compound, symmetry, system, functional, remark, formation energy from the elements [eV/atom]
BaGeMg4Si2, P4/mmm, -, r2SCAN, -, -0.4
ScAuAl, P63mc, -, PET-OMat-S (machine-learned potential), -, -0.7
PbGeBr2Cl2, P1, -, rev-vdW-DF2, -, -0.9
Pd4RbSrTl2, P2/m, -, r2SCAN, -, -0.3
NTaW, P3m1, -, RPBE, -, -0.2
BaIr4Pa2Sr, P21/m, -, r2SCAN, -, -0.7
Ba5Sn3, I4/mcm, -, r2SCAN, -, -0.8
CsF2K, Fd-3m, -, HSE06, -, -2.7
BiF6Rb3, I4/m, -, r2SCAN, -, -2.8
AsOsP, Pmn21, -, r2SCAN, -, -0.4
Li6BaZn2, P4/mmm, -, PBEsol, -, 0.0
H3Rh4, Fd-3m, -, r2SCAN, -, 0.1
BrLi3O4S, P4/nmm, -, r2SCAN, -, -1.9
HfSe4, C2/c, no spin, r²SCAN+rVV10, -, -0.8
BaS2Y, R-3m, -, r2SCAN, -, -2.3
CoFeP, P42/mmc, -, r2SCAN, -, -0.3
AlCu2Ru, F-43m, -, PBEsol, -, -0.1
CaCoH3, Pm-3m, -, PBE, -, -0.4
Li5Pt2, P4/mbm, -, LDA, -, -0.5
trigonal dititanium carbide, R-3m, -, r2SCAN, -, -0.7
K2MnAsF, P4/nmm, -, r2SCAN, -, -1.5
N2TiZr, P-6m2, -, MACE-MPA-0 (machine-learned potential), -, -1.7
Al2Au2Ca, P4/nmm, -, r2SCAN, -, -0.7
NaO3Ti2, P-3m1, -, revPBE, doubtful: it includes the strain energy of another functional's geometry, -2.3